First-principles data

According to r2SCAN, Y3Pt3Ga8 (C2/m) has a mean Bader charge (Y) of 1.71 e, a mean Bader charge (Pt) of -1.60 e and a mean Bader charge (Ga) of -0.04 e.
At the r2SCAN + spin-orbit coupling level, IrAsS4 (C2/m) shows a valence spin splitting of 0.00 meV, a valence spin splitting coefficient α of 0.00 eV Å, a conduction spin splitting of 0.00 meV and a conduction spin splitting coefficient α of 0.00 eV Å.
At the r2SCAN+rVV10 level, Cs2PtBr2Cl2 (Pmm2) shows an energy above hull of 60 meV/atom, a cohesive energy of 3.37 eV/atom, a density of 4.33 g/cm³ and a formation energy with spin-orbit coupling of -1.469 eV/atom.
According to r2SCAN and r2SCAN+rVV10, C4H7InO5 (Cmcm) (remark: has imaginary modes) has an electronic permittivity of 2.43, a refractive index of 1.56, a birefringence of 0.093, a reflectance below the gap of 0.048, an electronic polarisability of 13.3 Å³ per formula unit and a highest polar longitudinal frequency of 3845 cm-1.
At the r2SCAN level, Ti2GaGe3 (Amm2) shows a product of λ and the phonons' mean square energy of 131 meV² and a logarithmic mean energy of the phonons that couple in r2SCAN, with any correction for spin-orbit coupling of 20.8 meV.
At the HSE06 level, a Si_Ga center in CdGaSbSe (R3m) shows a transition level above valence band (+1/0) of 0.97 eV and a transition level below conduction band (+1/0) of 0.00 eV.
At the r2SCAN level, Ba3RhCu (P21/m) shows a wavelength (dip in reflectance) of 720 nm and a reflectance (dip in reflectance) of 46 %.
According to r2SCAN+U, double perovskite barium manganese tungstate (Fm-3m) has an energy above hull of 0.0 meV/atom and a density of 7.28 g/cm³.
According to r2SCAN, Ti5Ru (P63/mmc) has a unscreened plasma energy of free electrons of 2.14 eV, a lowest plasmon of 10.58 eV, a plasmonic quality −ε1/ε2 at 633 nm of 0.11, a sunlight absorbed by an opaque piece of 40 %, a daylight through a 10 nm film of 23 % and a width of hyperbolic range of 0.00 eV.
According to r2SCAN, CaAu2Sn3 (C2/m) has a formation energy of -0.39 eV/atom.
At the CHGNet 0.3.0 (machine-learned potential) level, hcp nickel (+1.5% shear strain between [1-100] and [11-20]) shows a lowest optical phonon at the zone centre (negative if imaginary) of 159.1 cm⁻¹.
At the HSE06 + spin-orbit coupling level, holes in FeB-type hafnium monosilicide shows a Seebeck coefficient at 300 K (doping 1e+18 per cm³) of -21 μV/K, a Seebeck coefficient at 300 K (doping 1e+19 per cm³) of -21 μV/K, a Seebeck coefficient at 300 K (doping 1e+20 per cm³) of -19 μV/K and a Seebeck coefficient at 300 K (doping 1e+21 per cm³) of 14 μV/K.